DFT results

## hexagonal titanium molybdenum carbide (Ti4MoC5) (P6_3/mmc, No. 194)
r2SCAN results
net magnetic moment: 0.00 μB/formula unit